Computed values

r²SCAN+rVV10 run on K2CuVS4 (space group Fddd, no. 70) finished: isochoric molar heat capacity at 50 K = 60.8 J/(mol K), isochoric molar heat capacity at 100 K = 115.2 J/(mol K), isochoric molar heat capacity at 200 K = 162.4 J/(mol K), isochoric molar heat capacity at 298 K = 180.0 J/(mol K), isochoric molar heat capacity at 600 K = 194.4 J/(mol K), isochoric molar heat capacity at 1000 K = 197.6 J/(mol K)
r²SCAN+rVV10 run on cubic caesium potassium antimonide (CsK2Sb) finished: isochoric molar heat capacity at 50 K = 65.2 J/(mol K), isochoric molar heat capacity at 100 K = 88.4 J/(mol K), isochoric molar heat capacity at 200 K = 96.8 J/(mol K), isochoric molar heat capacity at 298 K = 98.4 J/(mol K), isochoric molar heat capacity at 600 K = 99.6 J/(mol K), isochoric molar heat capacity at 1000 K = 99.6 J/(mol K)
DFT-r2SCAN run on BiTaO4 (space group P-1) finished: isochoric molar heat capacity at 50 K = 27.6 J/(mol K), isochoric molar heat capacity at 100 K = 58.2 J/(mol K), isochoric molar heat capacity at 200 K = 98.4 J/(mol K), isochoric molar heat capacity at 298 K = 118.8 J/(mol K), isochoric molar heat capacity at 600 K = 139.8 J/(mol K), isochoric molar heat capacity at 1000 K = 145.8 J/(mol K); vs measured: BiTaO4 (phase not stated): heat capacity = 119.3 J/(mol K) (298.15 K)
DFT-r2SCAN run on CuBeGaSe3 (space group Cm) finished: isochoric molar heat capacity at 50 K = 40.8 J/(mol K), isochoric molar heat capacity at 100 K = 84.0 J/(mol K), isochoric molar heat capacity at 200 K = 121.8 J/(mol K), isochoric molar heat capacity at 298 K = 135.0 J/(mol K), isochoric molar heat capacity at 600 K = 145.8 J/(mol K), isochoric molar heat capacity at 1000 K = 148.2 J/(mol K)
r²SCAN+rVV10 run on Rb2AgVS4 (space group Fddd) finished: isochoric molar heat capacity at 50 K = 77.6 J/(mol K), isochoric molar heat capacity at 100 K = 125.6 J/(mol K), isochoric molar heat capacity at 200 K = 166.4 J/(mol K), isochoric molar heat capacity at 298 K = 182.4 J/(mol K), isochoric molar heat capacity at 600 K = 194.4 J/(mol K), isochoric molar heat capacity at 1000 K = 197.6 J/(mol K)
DFT-r2SCAN run on In2SiO5 (space group Pnnm, no. 58) finished: isochoric molar heat capacity at 50 K = 23.2 J/(mol K), isochoric molar heat capacity at 100 K = 60.0 J/(mol K), isochoric molar heat capacity at 200 K = 111.2 J/(mol K), isochoric molar heat capacity at 298 K = 141.6 J/(mol K), isochoric molar heat capacity at 600 K = 179.2 J/(mol K), isochoric molar heat capacity at 1000 K = 192.0 J/(mol K)
r²SCAN+U run on BaSr4Fe5O15 (space group P4/mmm, no. 123) finished: isochoric molar heat capacity at 50 K = 75 J/(mol K), isochoric molar heat capacity at 100 K = 238 J/(mol K), isochoric molar heat capacity at 200 K = 447 J/(mol K), isochoric molar heat capacity at 298 K = 530 J/(mol K), isochoric molar heat capacity at 600 K = 598 J/(mol K), isochoric molar heat capacity at 1000 K = 615 J/(mol K)
r²SCAN+U run on Ca2CoSbO6 (space group P21/c) finished: isochoric molar heat capacity at 50 K = 21 J/(mol K), isochoric molar heat capacity at 100 K = 76 J/(mol K), isochoric molar heat capacity at 200 K = 157 J/(mol K), isochoric molar heat capacity at 298 K = 196 J/(mol K), isochoric molar heat capacity at 600 K = 233 J/(mol K), isochoric molar heat capacity at 1000 K = 243 J/(mol K)